Simulation summary

Sm₂CrFe₃ (space group P6₃/mmc, #194) by GGA-PBE -> unit cell volume 202.0 Å³, number of atoms in the cell 12
SrYCu₂ (space group Amm2, #38) by r²SCAN -> unit cell volume (Z = 2) 201.8 Å³
GaSb (space group Cmc21) by r²SCAN -> unit cell volume 230.5 Å³, number of atoms in the cell 8
Mo₂Ru₃Ni (space group P3m1, #156) by r²SCAN -> unit cell volume 82.66 Å³, number of formula units Z 1
HfNbO4 (space group P-1) by r2SCAN+D4 -> unit cell volume 143.9 Å³, number of atoms in the cell 12
Cu₂GaAlO₂(AsO₄)₂ (space group P2₁, #4) by r²SCAN -> unit cell volume 422.4 Å³, number of formula units Z 2
In₅N₄ (space group R3̄m, #166) by r2SCAN+D3(BJ) -> unit cell volume (hexagonal axes, 27 atoms) 376.1 Å³, volume per atom 13.93 Å³
AuH (space group P6₃mc, #186) by r²SCAN (remark: doubtful) -> unit cell volume (4 atoms) 51.27 Å³
Ni₂CrWO₈ (space group Amm2, #38) by r²SCAN -> unit cell volume 287.3 Å³, number of formula units Z 2
Rb₂CuPdF₆ (space group I4/mmm, #139) by r2SCAN+U -> unit cell volume (20 atoms) 298.0 Å³, volume per atom 14.90 Å³
MgBeGe₂As₄ (space group I4̄, #82) by r²SCAN -> unit cell volume (16 atoms) 355.1 Å³
ordered Mg₀.₅Zn₀.₅O (space group P3m1, #156) by rigid-ion Morse (force field) -> unit cell volume 142.1 Å³, number of atoms in the cell 12, volume per atom 11.84 Å³
Bi₃Sb (space group R3m, #160) by r2SCAN+rVV10 -> unit cell volume (hexagonal axes) 411.8 Å³, number of formula units Z 3
D022 TaPd₃ by r2SCAN+rVV10 -> unit cell volume 120.2 Å³, number of atoms in the cell 8
In5NP3As (space group Imm2) by r²SCAN -> unit cell volume (Z = 2) 476.9 Å³
La₃NiO₄ (space group P3̄m1, #164) by r²SCAN -> unit cell volume 1063 Å³, number of atoms in the cell 64